Calculated properties

| Compound | Symmetry | Theory | ħω_p [eV] | Root mean square (RMS) electron velocity on the Fermi surface [×10⁵ m/s] | Electrical resistivity times electron MFP [×10⁻¹⁶ Ω m²] | Lowest plasma frequency ωp [eV] | Maximum plasma energy ħω_p [eV] | ρλ product along the best axis [×10⁻¹⁶ Ω m²] |
|---|---|---|---|---|---|---|---|---|
| SrPdZn4 | Pmma, orthorhombic | r²SCAN | 4.82 | 6.56 | 15.2 | 3.39 | 5.67 | 11.9 |
| AsTe | P-3m1, trigonal | r2SCAN+rVV10 | 0.91 | 4.37 | 278 | 0.59 | 1.04 | 222 |
| AgPdF4 | I4/mcm, tetragonal | r²SCAN | 0.73 | 0.75 | 75.4 | 0.63 | 0.89 | 54.6 |
| Zr2Rh3Ga9 | Cmcm, orthorhombic | r²SCAN | 1.42 | 2.55 | 76.0 | 1.19 | 1.66 | 57.1 |